First-principles data

Task: estimate the r²SCAN shifted to the HSE06 gap result for BaLa2ZnO5 [No. 140].
Answer: refractive index at 589 nm (across c) 2.08 and refractive index at 589 nm (along c) 2.06

Task: estimate the DFT-r2SCAN result for HfZr2Ru3 [No. 123].
Answer: colour CIELAB (L*) 76, colour CIELAB (a*) 2, colour CIELAB (b*) 2 and colour CIELAB (C*) 3

Task: estimate the r²SCAN+rVV10 result for Sn3Sb2Se6 [No. 147].
Answer: interband onset 0.64 eV, sunlight absorbed by an opaque piece 57 %, daylight through a 10 nm film 29 %, width of hyperbolic range 0.00 eV and mean interband ε2 from 800 to 2500 nm 3.6

Q: What does r²SCAN+rVV10 give for cubic Li2S(110) with a chalcopyrite MgGeAs2(110) overlayer, fit 2?
A: The work of separation is 1.08 J/m², the shortest distance across is 2.45 Å and the interface dipole is 1.18 eV.

Task: estimate the DFT-r2SCAN result for Sr4ZnAl [No. 123].
Answer: energy above hull 38 meV/atom, cohesive energy 2.16 eV/atom and density 3.21 g/cm³

Q: What does DFT-r2SCAN give for Sc6CrIr5 [No. 71] (at 1.5 gigapascals)?
A: The lattice constant a is 4.551 Å, the lattice constant b is 6.475 Å, the lattice constant c is 13.68 Å, the density is 10.57 g/cm³, the mean distance to the nearest neighbour is 2.777 Å and the shortest distance from Ir to its first shell of neighbours is 2.765 Å.

Task: estimate the HSE12 result for Na4Li4HfSnO8 [No. 2].
Answer: onset of strong absorption (10 per μm) 5.843 eV, reflectance at 589 nm 6.462 %, refractive index at 589 nm 1.682, extinction coefficient at 589 nm 0.000, refractive index at 193 nm 1.985 and extinction coefficient at 193 nm 0.265

Q: What does DFT-r2SCAN give for La2YGaO [No. 123]?
A: The nearest neighbours (Y–O) is 2.35 Å, the nearest neighbours (La–O) is 2.52 Å and the nearest neighbours (La–Ga) is 3.44 Å.

Task: estimate the DFT-r2SCAN result for Sr7Hf(BO3)6 [No. 148].
Answer: energy above hull 0.0 meV/atom, cohesive energy 6.48 eV/atom, density 4.48 g/cm³ and formation energy with spin-orbit coupling -3.131 eV/atom

Task: estimate the DFT-HSE06 result for TiBi [No. 198].
Answer: energy of formation -0.18 eV/atom

Task: estimate the r²SCAN with HSE06 band edges result for substitutional Ru on the Ba site in tetragonal BaTiO3 (at the defect's most favorable μ limit) (remark: further charges may be stable; By its imaginary polar vibration the perfect crystal would distort at 0 K, and these numbers are for the undistorted form).
Answer: formation energy with Fermi level at valence band top (charge +4) -3.90 eV, formation energy with Fermi level at valence band top (charge +3) -2.34 eV, formation energy with Fermi level at valence band top (charge +2) -1.35 eV, formation energy with Fermi level at valence band top (charge 0) 2.86 eV, formation energy with Fermi level at valence band top (charge -1) 5.82 eV and formation energy with Fermi level at valence band top (charge -2) 8.99 eV

Task: estimate the r²SCAN+rVV10 result for FrKS [No. 129].
Answer: energy above hull 13 meV/atom, density 4.52 g/cm³ and formation energy with spin-orbit coupling -1.251 eV/atom

Q: What does r²SCAN+U give for CoRh2TiO6 [No. 146]?
A: The Curie temperature is 1.0 K, the mean field temperature is 1.9 K, the Curie Weiss temperature is 1.9 K, the magnon bandwidth is 0.59 meV, the spin wave stiffness is 0.35 meV Å² and the exchange stiffness is 0.00 pJ/m.

Q: What does DFT-r2SCAN give for the (0001) Y3Zn2Al2Si4P surface [No. 160]?
A: The surface energy is 0.96 J/m2.

Task: estimate the DFT-r2SCAN result for CuMnSnS4 [Imma] (at 300 K) (remark: metallic, and in good metals electrons carry most of the heat; the lattice part leaves out scattering by electrons, so may be too high).
Answer: lattice thermal conductivity 5.4 W/(m K), isotopically pure lattice thermal conductivity 5.4 W/(m K), lattice thermal conductivity in 100 nm grains 2.8 W/(m K), lattice thermal diffusivity 2.7 mm²/s, isochoric heat capacity 1.97 MJ/(m³ K) and heat capacity weighted anharmonic linewidth percent of frequency 2.7

Q: What does r²SCAN+rVV10 give for LaGdO2I2 [No. 99]?
A: The mean spins with what they induce (Gd) is 7 μB.

Q: What does r²SCAN+SOC give for electrons in NbRhSn [F-43m] (remark: The undoped crystal's own electrons and holes change the coefficient by 10 μV/K or more up to 10¹⁸ per cm³ at 900 K, and the second set's often at heavier doping and lower temperature too. Those values hang on the gap, and on giving electrons and holes the same relaxation time. HSE06 gives these bands a gap of 1.28 eV)?
A: The Seebeck coefficient at 300 K (doping 1e+18 per cm³) is -434 μV/K, the Seebeck coefficient at 300 K (doping 1e+19 per cm³) is -241 μV/K, the Seebeck coefficient at 300 K (doping 1e+20 per cm³) is -88 μV/K and the Seebeck coefficient at 300 K (doping 1e+21 per cm³) is -26 μV/K.

Task: estimate the DFT-PBEsol result for TiHfSb [No. 107].
Answer: elastic Debye temperature 317.4 K

Q: What does r²SCAN+rVV10 give for InAl2BiSb2 [No. 115]?
A: The highest vibration at Γ, without the longitudinal shift is 324 cm⁻¹, the frequency of the strongest infrared line is 298 cm⁻¹, the share of the strongest infrared line in the strength of all is 43 %, the strength of the strongest infrared line is 478 km/mol per formula unit and the strength per volume of all the infrared lines is 5.76 km/mol per Å³.

Task: estimate the G0W0@r²SCAN result for Zr3GeO8 [No. 121].
Answer: complexity factor of the holes by G0W0 1.6, hole mass by G0W0, in the lightest direction 2.57 mₑ, hole mass by G0W0, in the heaviest direction 2.73 mₑ, assured complexity factor of the holes by G0W0 1.6 and assured density-of-states mass of the holes by G0W0 3.63 mₑ

Task: estimate the DFT-r2SCAN result for Cu4Sb [No. 87].
Answer: absorption of a small sphere in water (400 to 700 nm) 18 μm²/μm³ and absorption of a small sphere in water (700 to 1350 nm) 4.0 μm²/μm³

Task: estimate the r²SCAN shifted to the HSE06 gap result for SrMg5P4 [No. 164].
Answer: refractive index at 589 nm (across c) 2.96 and refractive index at 589 nm (along c) 3.09

Q: What does DFT-r2SCAN give for the (001) DyAlO3 perovskite surface (terminated by 2 O, with O beneath)?
A: The outer atoms move out from slab middle (O) is -0.18 Å.

Task: estimate the DFT-HSE06 result for substitutional S on the Hf site in melt-quenched amorphous hafnium-oxygen (33.3 at.% Hf and 66.7 at.% O) (remark: this method failed its lab check; a learned potential made the glass).
Answer: standard deviation over sites of the transition level above valence band (+2/+1) 0.21 eV, standard deviation over sites of the transition level above valence band (+1/0) 0.34 eV, standard deviation over sites of the transition level above valence band (0/-1) 0.36 eV and standard deviation over sites of the transition level above valence band (+2/0) 0.11 eV